First-principles data

Ruddlesden-Popper Ba2ZrO4 (I4/mmm)
functional: SevenNet-l3i5 (machine-learned potential)
cell volume (14 atoms): 245.7 Å³
volume per atom: 17.55 Å³

epsilon-TiO
functional: GFN1-xTB (tight binding)
volume of the unit cell (Z = 3): 60.59 Å³

Al6Si5 (R-3c)
functional: HSE06
unit-cell volume (hexagonal axes): 1265 Å³
number of atoms in the cell: 66
volume per atom: 19.16 Å³

LuTaO4 (P2/c)
functional: PBEsol
unit-cell volume: 140.9 Å³
number of atoms in the cell: 12

SrMgSnSe4 (Fdd2)
functional: vdW-DF2
unit cell volume (Z = 32): 7130 Å³

Al2B2N3As (P-6m2)
functional: r2SCAN+rVV10
unit cell volume (8 atoms): 127.2 Å³
volume per atom: 15.90 Å³

Y3ScP4 (R-3m)
functional: r²SCAN
unit cell volume (hexagonal axes): 525.1 Å³
number of formula units Z: 3

AgAlGeTe4 (I-4)
functional: r2SCAN+rVV10
unit cell volume: 432.9 Å³
number of formula units Z: 2